Mg3S2Te (P-3m1) by hybrid DFT (HSE06) → conventional cell volume 241.9 Å³, number of atoms in the cell 12
C8H6S2 (P21/c) by HSE06+D3 → unit cell volume (32 atoms) 383.5 Å³
PtSi3C3Sn (Pm) by DFT (PBEsol) → unit cell volume 108.4 Å³, number of atoms in the cell 8
LaMnPdSb2 (P4/nmm) by DFT (r2SCAN) → unit cell volume (Z = 2) 238.3 Å³
RuTiCN (Amm2) by PET-OMat-S (machine-learned potential) → unit cell volume (Z = 4) 158.1 Å³
CoIrCuAl (I-4m2) by SevenNet-l3i5 (machine-learned potential) → volume of the unit cell (8 atoms) 101.7 Å³
Bi2Ge2S5 (P-3m1) by DFT (r2SCAN) → volume of the conventional unit cell (9 atoms) 215.6 Å³
theta-TaN (P-6m2) by r2SCAN+rVV10 → unit-cell volume (Z = 1) 21.40 Å³
K3(H2SO4)(HSO4)3 (P1) by DFT (r2SCAN) → conventional cell volume 378.6 Å³, number of atoms in the cell 28
PdSeS (Pca2_1) by PET-MAD-S 1.6 (machine-learned potential) (remark: doubtful: it relaxed to a cell whose proportions differ from the given one's by over 8%) → unit cell volume 258.7 Å³, number of formula units Z 4, volume per atom 21.56 Å³
SnSi5C6 (C2) by DFT (LDA) → volume of the conventional unit cell 264.2 Å³, number of formula units Z 2
Rb2CdICl3 (Immm) by PBE+D3(BJ) → volume of the unit cell (14 atoms) 504.6 Å³
MnV3Cl8 (P-3m1) by r2SCAN+U+rVV10 → volume of the unit cell (Z = 1) 262.0 Å³
Ta4As3P (C2) by PET-OMat-S (machine-learned potential) → volume of the unit cell 275.0 Å³, number of atoms in the cell 16, volume per atom 17.19 Å³
AgNiSn2 (P-3m1) by DFT (PBEsol) → volume of the conventional unit cell 77.27 Å³, number of atoms in the cell 4
α-GeTe by DFT (PBE) → conventional cell volume (hexagonal axes) 168.9 Å³, number of formula units Z 3
RbSbF6 (Fm-3m) by DFT (r2SCAN) → unit cell volume 826.9 Å³, number of atoms in the cell 32, volume per atom 25.84 Å³
MgPtO3 (R3c) by DFT (PBEsol) → unit cell volume (hexagonal axes, Z = 6) 314.5 Å³, volume per atom 10.48 Å³
Ta2O4ICl (C2/m) by r2SCAN+rVV10 → unit cell volume 572.5 Å³, number of formula units Z 4
MnNiRuSi (F-43m) by DFT (r2SCAN) → volume of the conventional unit cell 196.5 Å³, number of formula units Z 4
BaPd3Zn2 (P6/mmm) by DFT (r2SCAN) → volume of the conventional unit cell 113.8 Å³, number of formula units Z 1
In4Sb3Se (I-42m) by r2SCAN+SOC → unit cell volume 561.0 Å³, number of formula units Z 2
CdZn2S3 (Cmc2_1) by hybrid DFT (HSE06) → volume of the conventional unit cell 519.6 Å³, number of atoms in the cell 24, volume per atom 21.65 Å³
Ta3Nb3C4 (Amm2) by r2SCAN+SOC → cell volume V 241.1 Å³, number of formula units Z 2
LaAu6Si2 (P4/mmm) by DFT (r2SCAN) → cell volume (9 atoms) 168.7 Å³
ScAgSe2 (P-3m1) by AM05 → cell volume 83.64 Å³, number of formula units Z 1
Be5Ga2Te8 (I-4m2) by DFT (r2SCAN) → unit-cell volume (30 atoms) 765.6 Å³, volume per atom 25.52 Å³
CdGa2O4 (R3m) by MACE-MPA-0 (machine-learned potential) → unit cell volume (hexagonal axes, 42 atoms) 524.9 Å³, volume per atom 12.50 Å³
LiBa4CuC2O10 (I-42m) by DFT (r2SCAN) → cell volume V 506.3 Å³, number of formula units Z 2, volume per atom 14.06 Å³
SnSiC2 (P-6m2) by r2SCAN+rVV10 → unit cell volume 68.30 Å³, number of atoms in the cell 4
alpha-PbO2 (Pbcn) by r2SCAN+rVV10 → unit cell volume (Z = 4) 162.2 Å³
Sr3Ti2SnO9 (P-3m1) by CAM-B3LYP → cell volume 185.0 Å³, number of formula units Z 1, volume per atom 12.33 Å³